{"formula": "CaLa2HfO6", "sg": "R3", "xc": "r²SCAN", "cell volume (hexagonal axes) [Å³]": 445.1, "number of formula units Z": 3}
{"formula": "CsBeP", "sg": "P4/nmm", "xc": "r2SCAN+rVV10", "cell volume V [Å³]": 181.8, "number of atoms in the cell": 6}
{"formula": "Sc5SiSe4", "sg": "I4/m", "xc": "r2SCAN+rVV10", "unit-cell volume [Å³]": 405.2, "number of atoms in the cell": 20}
{"formula": "Sc2BiSb", "sg": "P4/mmm", "xc": "GGA-PBEsol", "unit-cell volume [Å³]": 101.5, "number of atoms in the cell": 4, "volume per atom [Å³]": 25.36}
{"formula": "ScZrGa", "sg": "I4mm", "xc": "HSE12", "conventional cell volume (Z = 2) [Å³]": 123.5}
{"formula": "Sc2HfIn", "sg": "P4/mmm", "xc": "GGA-PBEsol", "unit cell volume (Z = 1) [Å³]": 87.92, "volume per atom [Å³]": 21.98}
{"formula": "Nb3Mo3PtAl", "sg": "Pmm2", "xc": "r²SCAN", "unit cell volume [Å³]": 130.1, "number of formula units Z": 1, "volume per atom [Å³]": 16.27}
{"formula": "Ca3Pd7Si4", "sg": "C2/m", "xc": "r²SCAN", "volume of the conventional unit cell (Z = 2) [Å³]": 479.4}